Computed values

| crystal | space group | method | result |
|---|---|---|---|
| CuRhO2 | #12 | DFT-LDA | cell volume V 90.20 Å³; number of formula units Z 2 |
| WMoCr2C2 | Pm | rMS-RPBEl | volume of the conventional unit cell 66.84 Å³; number of atoms in the cell 6; volume per atom 11.14 Å³ |